First-principles data

r2SCAN meta-GGA predicts that orthorhombic Ba8Sr2Au3RhO16 [Pmm2] (remark: the magnetic order is undecided) has a total magnetic moment per formula unit of 2.00 μB.
r²SCAN+rVV10 gives tetragonal Cs2ThI4Cl2 [I4/mmm] a total magnetic moment per formula unit of 0.00 μB.
HSEsol gives orthorhombic LaCuMgSe3 [Cmcm] a total magnetic moment per formula unit of 0.00 μB.
r2SCAN meta-GGA gives BaFeGa3 [Pm-3m] a total magnetic moment per formula unit of 0.00 μB.
r2SCAN meta-GGA predicts that rhombohedral Mn2Pd4InSn [R-3m] has a total magnetic moment per formula unit of 8.87 μB.
r²SCAN+rVV10 gives cubic PtGeSe [P213] a total magnetic moment per formula unit of 0.00 μB.
DFT (PBEsol) predicts that orthorhombic Fe5As [Cmmm] has a total magnetic moment per formula unit of 9.82 μB.
LAK predicts that tetragonal ZnSi3P2 [I-4] has a total magnetic moment per formula unit of 0.00 μB.
r²SCAN+rVV10 gives Ni2InSb3 [P-6m2] a total magnetic moment per formula unit of 0.00 μB.
r²SCAN+rVV10 gives monoclinic AuNbI6 [Cc] a total magnetic moment per formula unit of 0.00 μB.
r2SCAN meta-GGA predicts that trigonal Hf3Co3Cu4 [P3m1] (remark: another spin order may be lower) has a total magnetic moment per formula unit of 5.71 μB.
r2SCAN meta-GGA gives orthorhombic BaSrCe2O6 [Pmn21] a total magnetic moment per formula unit of 0.00 μB.
r2SCAN meta-GGA predicts that trigonal RbSrCaNF2 [P3m1] has a total magnetic moment per formula unit of 0.00 μB.
r²SCAN+U gives monoclinic MnBO3 [C2/c] a total magnetic moment per formula unit of 4.0 μB.
r2SCAN meta-GGA predicts that orthorhombic CoAl4 [Cmmm] has a total magnetic moment per formula unit of 0.00 μB.
r2SCAN meta-GGA predicts that orthorhombic K2MoO4 [Pnma] has a total magnetic moment per formula unit of 0.00 μB.
r2SCAN meta-GGA predicts that BaLaMnO4 [Aem2] (remark: another spin order may be lower) has a total magnetic moment per formula unit of 4.00 μB.
r²SCAN+rVV10 gives orthorhombic ThNi3 [Cmcm] a total magnetic moment per formula unit of 0.00 μB.
r2SCAN meta-GGA predicts that FeRhPd [P4/nmm] (remark: another spin order may be lower) has a total magnetic moment per formula unit of 3.66 μB.
r2SCAN meta-GGA gives tetragonal La2Co2PdP4 [P-4m2] a total magnetic moment per formula unit of 0.00 μB.
r2SCAN meta-GGA predicts that monoclinic Ag17In9 [Cm] has a total magnetic moment per formula unit of 0.00 μB.
r²SCAN+rVV10 predicts that HfSe2S [P21/m] has a total magnetic moment per formula unit of 0.00 μB.
r2SCAN meta-GGA predicts that monoclinic NiPt8Al2 [C2/m] has a total magnetic moment per formula unit of 1.16 μB.
r²SCAN+U gives orthorhombic NaV2O4 [Pmc21] a total magnetic moment per formula unit of 3.00 μB.